Computed values

When trigonal rubidium zirconium nitride RbZr$_2$N$_3$ in P$\bar{3}$m1 (temperature: 300, bands: hse06, carriers: electrons, doping: 19) is calculated with AMSET without the carriers' screening of phonons (r2SCAN's bands fitted to HSE06's, with spin-orbit coupling), the S (AMSET, n$_e$ = 10¹⁹ cm⁻³, T = 300 K) is -279 μV K⁻¹, the maximum n-type power factor at 300 K (AMSET) is 9.6 μW/(cm K²), the peak n-type thermoelectric power factor S²σ at 300 K along the most favorable axis, from AMSET is 10.1 μW/(cm K²), the best-to-worst-axis S²σ ratio at 300 K from AMSET, at the electron concentration that maximizes the best-axis S²σ is 1.1 and the peak n-type ZT at 300 K with an assumed lattice thermal conductivity is 0.27.
When orthorhombic NaInSb$_3$As in Pnma (temperature: 300, bands: hse06, carriers: electrons, doping: 19) is calculated with AMSET without the carriers' screening of phonons (r2SCAN's bands fitted to HSE06's, with spin-orbit coupling), the S (AMSET, n$_e$ = 10¹⁹ cm⁻³, T = 300 K) is -256 μV K⁻¹, the maximum n-type power factor at 300 K (AMSET) is 8.9 μW/(cm K²), the peak n-type thermoelectric power factor S²σ at 300 K along the most favorable axis, from AMSET is 15.3 μW/(cm K²), the best-to-worst-axis S²σ ratio at 300 K from AMSET, at the electron concentration that maximizes the best-axis S²σ is 6.8 and the peak n-type ZT at 300 K with an assumed lattice thermal conductivity is 0.20.